Simulation summary

- Zr-Pd-Pt compound Zr₄Pd₃Pt (Pm): DFT-r2SCAN absorption cross section per unit volume of a small sphere in water from 400 to 700 nm 17 μm²/μm³, absorption cross section per unit volume of a small sphere in water from 700 to 1350 nm 5.2 μm²/μm³
- Gd-Pd-Al compound GdPdAl (P-62m): DFT-r2SCAN absorption cross section per unit volume of a small sphere in water from 400 to 700 nm 19 μm²/μm³, absorption cross section per unit volume of a small sphere in water from 700 to 1350 nm 6.4 μm²/μm³
- V-Ni-Rh-Ga compound VNiRhGa (I-4m2): DFT-r2SCAN absorption cross section per unit volume of a small sphere in water from 400 to 700 nm 8.6 μm²/μm³, absorption cross section per unit volume of a small sphere in water from 700 to 1350 nm 4.4 μm²/μm³
- Ba₂Ni₅Ge₄ (barium nickel germanide) (C2/m): DFT-r2SCAN absorption cross section per unit volume of a small sphere in water from 400 to 700 nm 23 μm²/μm³, absorption cross section per unit volume of a small sphere in water from 700 to 1350 nm 7.1 μm²/μm³
- BaIrIn5 (P4/mmm): DFT-r2SCAN absorption cross section per unit volume of a small sphere in water from 400 to 700 nm 19 μm²/μm³, absorption cross section per unit volume of a small sphere in water from 700 to 1350 nm 4.3 μm²/μm³
- Sc-Ga-Al compound ScGaAl (Immm): DFT-r2SCAN absorption cross section per unit volume of a small sphere in water from 400 to 700 nm 12 μm²/μm³, absorption cross section per unit volume of a small sphere in water from 700 to 1350 nm 4.7 μm²/μm³
- Ta3VCr8 (P3m1): DFT-r2SCAN absorption cross section per unit volume of a small sphere in water from 400 to 700 nm 7.6 μm²/μm³, absorption cross section per unit volume of a small sphere in water from 700 to 1350 nm 3.0 μm²/μm³
- Sr₂ScPt₇P₃ (strontium scandium platinum phosphide) (I-4m2): DFT-r2SCAN absorption cross section per unit volume of a small sphere in water from 400 to 700 nm 17 μm²/μm³, absorption cross section per unit volume of a small sphere in water from 700 to 1350 nm 4.1 μm²/μm³
- LaAu₃Si₂ (lanthanum gold silicide) (C2/m): DFT-r2SCAN absorption cross section per unit volume of a small sphere in water from 400 to 700 nm 17 μm²/μm³, absorption cross section per unit volume of a small sphere in water from 700 to 1350 nm 5.6 μm²/μm³
- Ti-Ni-Rh-Ga compound TiNiRhGa (F-43m): DFT-r2SCAN absorption cross section per unit volume of a small sphere in water from 400 to 700 nm 9.4 μm²/μm³, absorption cross section per unit volume of a small sphere in water from 700 to 1350 nm 5.1 μm²/μm³
- ScMg4Pt5 (P4/mmm): DFT-r2SCAN absorption cross section per unit volume of a small sphere in water from 400 to 700 nm 23 μm²/μm³, absorption cross section per unit volume of a small sphere in water from 700 to 1350 nm 4.0 μm²/μm³
- PaAs₂ (protactinium arsenide) (P4/nmm): DFT-r2SCAN absorption cross section per unit volume of a small sphere in water from 400 to 700 nm 12 μm²/μm³, absorption cross section per unit volume of a small sphere in water from 700 to 1350 nm 4.2 μm²/μm³